DFT results

compound  symmetry  theory  result
triclinic ZnIn₃AsS₄  P1, no. 1  r²SCAN  conventional cell volume 231.2 Å³; number of formula units Z 1
MnSn4Te5  I4  GGA-PBEsol  volume of the unit cell (20 atoms) 591.2 Å³; volume per atom 29.56 Å³